Calculated properties

Q: What does r²SCAN+rVV10 give for MoWFe8 (space group Cmmm)?
A: The DOS near E_F (about ±0.4 eV) is 0.674 states/eV per atom, the spin polarisation near the Fermi level is -3.37 %, the largest local spin magnetic moment μ_spin is 2.756 μ_B and the mixing enthalpy with respect to I4/mmm MoFe4 and I4/mmm WFe4 is 0.657 meV/atom.

Task: estimate the HSE result for tetragonal Fr2TaAt6 (space group I4/mmm, No. 139).
Answer: theoretical E_g 0.96 eV

Q: What does r²SCAN+rVV10 give for the (001) surface of triclinic Ge4Se3S (space group P-1, No. 2) (terminated by 2 Ge over SeS, from the bulk band edges)?
A: The VBM depth below vacuum is 4.89 eV.

Task: estimate the r²SCAN result for orthorhombic La2Rh2PdSi3 (space group Amm2, No. 38).
Answer: 44 component of the elastic stiffness tensor in Voigt notation 57.0 GPa, 55 component of the elastic stiffness tensor in Voigt notation 61.2 GPa and 66 component of the elastic stiffness tensor in Voigt notation 85.4 GPa

Task: estimate the r²SCAN result for AgHfF6 (space group Fm-3m).
Answer: density ρ 4.47 g/cm³

Task: estimate the DFT-LDA result for Pt2Co5NiGe4 (space group Fmm2).
Answer: DOS near E_F (about ±0.4 eV) 1.083 states/eV per atom, spin polarisation near the Fermi level -46.63 % and largest local spin magnetic moment μ_spin 0.899 μ_B

Task: estimate the r²SCAN result for rhombohedral scandium(III) selenide (space group R-3, No. 148).
Answer: centroid of the Sc-projected phonon DOS 198 cm-1 and centroid of the Se-projected phonon DOS 140 cm-1

Task: estimate the r²SCAN result for tetragonal Be7SiN6 (space group P42/nnm, No. 134).
Answer: shear modulus μ 194 GPa and Young's modulus (Y) 450 GPa